DFT results

[DFT-r2SCAN] monoclinic MoO₃₃Ta₁₂ [C2] (remark: signs depend on the cell's orientation): d23 coefficient for second-harmonic generation = 0.67 pm/V, d16 coefficient for second-harmonic generation = -0.67 pm/V, d14 coefficient for second-harmonic generation = -0.09 pm/V, d22 coefficient for second-harmonic generation = -0.02 pm/V